Calculated properties

1. CdSiAsP [I212121]: r2SCAN+D4 (remark: doubtful: it includes the strain energy of another functional's geometry) mixing energy relative to CdSiP2 and CdSiAs2 in the I-42d structure 6.500 meV per atom